crystal  symmetry  theory  remark  result
NaCl-type plutonium arsenide  -  r2SCAN meta-GGA  other calculations of this phase find no net moment  total spin moment 4.99 μB/formula unit
Na2BiCuCl6  R3  r2SCAN meta-GGA  -  magnetic moment 0.00 μB per formula unit